Calculated properties

Crystal; Space group; Functional; Result; experiment
W2MnB2; P4/mbm; r2SCAN meta-GGA; "density 13.91 g/cm³; energy above competing phases -55 meV/atom; cohesive energy 6.74 eV/atom; states at Fermi level 0.33 per eV per atom"; -
Be2BC; P-3m1; r2SCAN meta-GGA; "density 2.59 g/cm³; cohesive energy 5.30 eV/atom; states at Fermi level 0.01 per eV per atom"; -
HfN; P63/mmc; r2SCAN meta-GGA; calculated band gap 0.00 eV; HfN (Fm-3m): band gap 0 eV (a metal, no gap)
Ni2In-type CaH2; P63/mmc; AFQMC on cohesion (against r2SCAN); correction by AFQMC to the cohesive energy -0.12 eV per atom; -